| crystal | symmetry | theory | result |
|---|---|---|---|
| FeMnV₂ | P4/mmm, No. 123 | r²SCAN | electric field gradient Vzz at V 0.58 ×10²¹ V/m²; η of the EFG at V 0.81; magnitude of e²qQ/h at the V site 0.733 MHz; max. NQR freq. (V) 0.146 MHz; electric field gradient Vzz at Mn -0.54 ×10²¹ V/m²; η of the EFG at Mn 0.00 |
| Rh₄NbLa₂As₃ | P-4m2, No. 115 | r²SCAN | electric field gradient Vzz at La -2.56 ×10²¹ V/m²; η of the EFG at La 1; magnitude of e²qQ/h at the La site 12.8 MHz; max. NQR freq. (La) 2.44 MHz; electric field gradient Vzz at Nb 1.75 ×10²¹ V/m²; η of the EFG at Nb 0.00 |
| BiHgTeI | P3m1 | r²SCAN+rVV10 | electric field gradient Vzz at Bi 6.29 ×10²¹ V/m²; η of the EFG at Bi 0.00; magnitude of e²qQ/h at the Bi site 64.2 MHz; max. NQR freq. (Bi) 10.7 MHz; electric field gradient Vzz at Te -2.01 ×10²¹ V/m²; η of the EFG at Te 0.00 |
| C₁₇H₉ClO₃ | P-1, No. 2 | r²SCAN+rVV10 | electric field gradient Vzz at Cl 35.8 ×10²¹ V/m²; η of the EFG at Cl 0.18; magnitude of e²qQ/h at the Cl site 70.6 MHz; max. NQR freq. (Cl) 35.5 MHz |
| SnAl₃IrY₃Ge | P-6, No. 174 | r²SCAN | electric field gradient Vzz at Y 2.56 ×10²¹ V/m²; η of the EFG at Y 0.39; electric field gradient Vzz at Al -3.08 ×10²¹ V/m²; η of the EFG at Al 0.32; magnitude of e²qQ/h at the Al site 10.9 MHz; max. NQR freq. (Al) 3.21 MHz |
| Pd₃Te₂ | R32, No. 155 | r²SCAN | electric field gradient Vzz at Pd 2.00 ×10²¹ V/m²; η of the EFG at Pd 0.27; magnitude of e²qQ/h at the Pd site 31.9 MHz; max. NQR freq. (Pd) 9.44 MHz; electric field gradient Vzz at Te 1.25 ×10²¹ V/m²; η of the EFG at Te 0.00 |
| MgNiSi | Pnma | r²SCAN | electric field gradient Vzz at Mg -0.91 ×10²¹ V/m²; η of the EFG at Mg 0.57; magnitude of e²qQ/h at the Mg site 4.38 MHz; max. NQR freq. (Mg) 1.24 MHz; electric field gradient Vzz at Ni 2.91 ×10²¹ V/m²; η of the EFG at Ni 0.79 |
| Na₄GeSe₄·14H₂O | C2, No. 5 | r²SCAN+rVV10 | electric field gradient Vzz at Ge 1.52 ×10²¹ V/m²; η of the EFG at Ge 0.47; magnitude of e²qQ/h at the Ge site 7.22 MHz; max. NQR freq. (Ge) 1.18 MHz |
| SnZn₂Rh₅La₂ | P4/mbm, No. 127 | r²SCAN | electric field gradient Vzz at La 12.2 ×10²¹ V/m²; η of the EFG at La 0.32; magnitude of e²qQ/h at the La site 61.0 MHz; max. NQR freq. (La) 12.9 MHz; electric field gradient Vzz at Zn -6.15 ×10²¹ V/m²; η of the EFG at Zn 0.40 |
| Li₂Pb₉P₁₂O₄₀ | P-1, No. 2 | r²SCAN | electric field gradient Vzz at Li 0.116 ×10²¹ V/m²; η of the EFG at Li 0.62; magnitude of e²qQ/h at the Li site 0.112 MHz; max. NQR freq. (Li) 0.060 MHz |
| Sn₂Ru₂LaB | P4/mmm, No. 123 | r²SCAN | electric field gradient Vzz at La -1.10 ×10²¹ V/m²; η of the EFG at La 0.00; magnitude of e²qQ/h at the La site 5.50 MHz; max. NQR freq. (La) 1.18 MHz; electric field gradient Vzz at Ru 3.59 ×10²¹ V/m²; η of the EFG at Ru 0.14 |
| Sr2Pd2Sn3 | C2/m | r²SCAN | electric field gradient Vzz at Sr -4.79 ×10²¹ V/m²; η of the EFG at Sr 0.69; magnitude of e²qQ/h at the Sr site 35.3 MHz; max. NQR freq. (Sr) 5.66 MHz; electric field gradient Vzz at Pd -3.06 ×10²¹ V/m²; η of the EFG at Pd 0.56 |
| GaAsSeS₃ | P1, No. 1 | r²SCAN+rVV10 | electric field gradient Vzz at Ga 2.39 ×10²¹ V/m²; η of the EFG at Ga 0.18; magnitude of e²qQ/h at the Ga site 9.89 MHz; max. NQR freq. (Ga) 4.97 MHz; electric field gradient Vzz at As -1.45 ×10²¹ V/m²; η of the EFG at As 0.34 |
| PtFe₄V | F-43m, No. 216 | r²SCAN | electric field gradient Vzz at V 0.00 ×10²¹ V/m²; electric field gradient Vzz at Fe -7.03 ×10²¹ V/m²; η of the EFG at Fe 0.00; electric field gradient Vzz at Pt 0.00 ×10²¹ V/m² |
| Ge2AsTe3 | Immm | r²SCAN+rVV10 | electric field gradient Vzz at Ge 1.85 ×10²¹ V/m²; η of the EFG at Ge 0.02; magnitude of e²qQ/h at the Ge site 8.76 MHz; max. NQR freq. (Ge) 1.46 MHz; electric field gradient Vzz at As -5.53 ×10²¹ V/m²; η of the EFG at As 0.06 |
| Al₂Cu₂IrNiTi₂ | P-4m2, No. 115 | r²SCAN | electric field gradient Vzz at Al 0.30 ×10²¹ V/m²; η of the EFG at Al 0.85; magnitude of e²qQ/h at the Al site 1.05 MHz; max. NQR freq. (Al) 0.286 MHz |